First-principles data

Calculations on TiIr (P4/mmm) with DFT-PBEsol yield a unit cell volume (2 atoms) of 29.21 Å³.
With DFT-PBE, we obtain for Pt3CoGe2Si2 (Pm) a unit cell volume (8 atoms) of 121.1 Å³.